With r2SCAN+U, we obtain for LiPbUCl6 (P-31c) a volume of the unit cell of 510.8 Å³ and a number of atoms in the cell of 18.